crystal, space group, method, result
La3Mg3Zn8, "Immm, No. 71", DFT (r2SCAN), reflectance at 450 nm 64 %; reflectance at 550 nm 62 %; reflectance at 633 nm 63 %; reflectance at 650 nm 63 %
Ta5Se2, "I4/mmm, No. 139", optB86b-vdW, sliding energy barrier 7.76 meV Å⁻²; sliding energy barrier (higher value if there are two interlayer gaps) 7.76 meV Å⁻²